Simulation summary

r²SCAN predicts that orthorhombic Zn$_9$Co$_2$Sc$_3$ (space group Immm) has an energy above hull (E$_{hull}$) of 57 meV per atom, a cohesive energy E$_c$ of 2.74 eV/atom, a density of states at the Fermi level of 0.53 per eV per atom, a Sommerfeld constant without mass enhancement of 17.5 mJ/(mol K²) and a ρ of 6.48 g/cm³.
r2SCAN+U+rVV10 predicts that monoclinic ordered MnI$_{1.5}$Br$_{1.5}$ (space group Pm) has an energy above hull (E$_{hull}$) of 189 meV per atom, a density of states at the Fermi level of 0.37 per eV per atom, a Sommerfeld constant without mass enhancement of 3.48 mJ/(mol K²), a ρ of 4.77 g/cm³ and a formation energy per atom including spin-orbit coupling of -0.679 eV/atom.